| compound | space group | case | functional | distance from Se to its farthest first-shell neighbor [Å] | relative change in the (001) interplanar spacing [%] |
|---|---|---|---|---|---|
| CdSe3Te2Zn4 | No. 8 | +1.6% (001) biaxial strain | HSE | 2.649 | -1.574 |